compound & symmetry & functional & volume of the unit cell (20 atoms) [Å³] \\
\hline
AsCo$_{2}$LaSb & Fmm2, no. 42 & PBEsol & 362.7 \\